Computed values

- BaRh2B2 [I4/mmm]: r2SCAN dν/dP of the highest-wavenumber mode 5.2 cm-1/GPa, γi of the highest-frequency mode 0.89, smallest Gruneisen parameter of phonon modes at 50 cm-1 and above 0.63, bulk modulus 91 GPa
- CdTa2O6 [Pbcn]: r2SCAN total magnetic moment per atom 0.0 μB/atom
- trigonal Na₂OsCdH₆ [P3̄m1]: r2SCAN electron density-of-states effective mass 1.6 mₑ, Nc at room temperature 5.1e+19 cm⁻³, E_CB2 − E_CB1 1.05 eV, mh* 4.5 mₑ, m*_DOS,h 8.9 mₑ, effective density of states at the valence band edge at room temperature 6.7e+20 cm⁻³
- monoclinic Sr₅Au₂ [C2/c]: r2SCAN first-neighbor distance r(Sr–Au) 3.16 Å
- Pb4SeS3 [R-3m], (01-18) surface: r2SCAN surface ionization potential (IP) 4.7 eV
- BaCaTe2 [Pmmn]: r²SCAN+rVV10 main component Vzz of the EFG tensor at Ba -3.22 ×10²¹ V/m², (Vxx − Vyy)/Vzz at the Ba site 0.77, Ba quadrupolar coupling constant CQ (absolute value) 18.4 MHz, max. NQR freq. (Ba) 10.0 MHz, main component Vzz of the EFG tensor at Ca 1.49 ×10²¹ V/m², (Vxx − Vyy)/Vzz at the Ca site 0.28
- trigonal Sr₂O(OH)₂ [P3̄m1]: r²SCAN+rVV10 shifted to the HSE06 gap long-wavelength refractive index 1.65, high-frequency relative permittivity 2.72, optical constant n at 589 nm 1.67, birefringence in the long-wavelength limit 0.013, birefringence Δn at 589 nm 0.018, Vd 44
- monoclinic ScHfSe₃ [C2/m]: r2SCAN ε2 at 0.5 eV excluding the intraband (Drude) term 4.9, ε2 at 0.75 eV excluding the intraband (Drude) term 2.1, ε2 at 1 eV excluding the intraband (Drude) term 2.5, ε2 at 1.25 eV excluding the intraband (Drude) term 3.6, ε2 at 1.5 eV excluding the intraband (Drude) term 3.9, ε2 at 2 eV excluding the intraband (Drude) term 1.8
- As₂S₃ glass: r²SCAN+rVV10 (remark: a learned potential made the glass) volumetric mass density 3.09 g/cm3
- monoclinic V(SH)S [P2₁/m]: r²SCAN+rVV10 n(V 3d) per atom summed over filled states 3.7, mean energy of the filled vanadium 3d states measured from the valence band edge -2.04 eV, n(H 1s) per atom summed over filled states 0.5, mean energy of the filled hydrogen 1s states measured from the valence band edge -6.31 eV, n(S 3p) per atom summed over filled states 4.6, mean energy of the filled sulfur 3p states measured from the valence band edge -3.60 eV
- tetragonal Pd₆CoSi₇ [P4/mmm], with the lattice vectors of Ni₆CoSi₇: PBEsol average nearest-neighbor distance ⟨dNN⟩ 2.406 Å, average Pd-site bond length (8 nearest neighbors) 2.444 Å
- tetragonal Fe₆GeSi [P4/mmm], (100) face, top layer Fe₃Si, then Fe₃Ge: r2SCAN vacuum work function 4.7 eV